Compound; Space group; Method; Result
A15 V3Al; -; r2SCAN; "unit cell volume 109.4 Å³; number of atoms in the cell 8"
Au8Ge; #139; r2SCAN; unit cell volume (18 atoms) 317.1 Å³